- Pt2Se3Te (space group P-3m1): r²SCAN+D3(BJ) unit cell volume (12 atoms) 258.9 Å³
- wolframite-type GaTaO4 (space group P2/c): DFT-PBEsol volume of the conventional unit cell (12 atoms) 127.7 Å³, volume per atom 10.64 Å³
- BaSrN2Cl (space group P-1): DFT-PBEsol volume of the conventional unit cell (Z = 2) 208.6 Å³
- ScSbSeTe2 (space group C2/m): HSE06+D3 conventional cell volume 601.6 Å³, number of formula units Z 4, volume per atom 30.08 Å³
- KLa<sub>2</sub>Ru<sub>2</sub>Cl<sub>2</sub> (space group Amm2): r²SCAN+rVV10 conventional cell volume (14 atoms) 377.9 Å³, volume per atom 26.99 Å³
- NdNiSn (space group Pnma): DFT-r2SCAN unit-cell volume 260.2 Å³, number of atoms in the cell 12
- ilmenite nickel titanate: PBE+U volume of the conventional unit cell (hexagonal axes, Z = 6) 311.4 Å³, volume per atom 10.38 Å³
- KLi2Sb (space group Fm-3m): DFT-r2SCAN conventional cell volume (Z = 4) 372.8 Å³
- Cs<sub>2</sub>CdS<sub>2</sub>O<sub>6</sub> (space group R-3m): DFT (LDA) conventional cell volume (hexagonal axes) 541.1 Å³, number of formula units Z 3, volume per atom 16.40 Å³
- YCdInO<sub>4</sub> (space group R3m): DFT-PBEsol volume of the unit cell (hexagonal axes) 314.6 Å³, number of atoms in the cell 21
- α-lithium iron phosphate: revPBE+D3 (remark: D3 may have made this false) cell volume (Z = 4) 291.5 Å³
- MgAu<sub>2</sub>Bi (space group P4/mmm): PET-OMat-S (machine-learned potential) cell volume V (4 atoms) 85.22 Å³, volume per atom 21.30 Å³
- KLi2Be3P3 (space group C2/m): DFT-r2SCAN conventional cell volume 2524 Å³, number of atoms in the cell 144, volume per atom 17.53 Å³
- Cd<sub>2</sub>PCl (space group I-42d): HSE06+D3 unit-cell volume (Z = 4) 429.9 Å³
- scandium tantalate (ScTaO<sub>4</sub>) (space group Cmmm): DFT-PBEsol cell volume V (Z = 2) 142.0 Å³, volume per atom 11.83 Å³
- TlGe2Sb (space group I-42d): DFT-r2SCAN unit-cell volume (16 atoms) 482.4 Å³, volume per atom 30.15 Å³